DFT results

PBEsol gives MnNi3Ga2 (No. 164) (-1.5% biaxial strain in the (0001) plane) an atomic volume of 11 Å3/atom.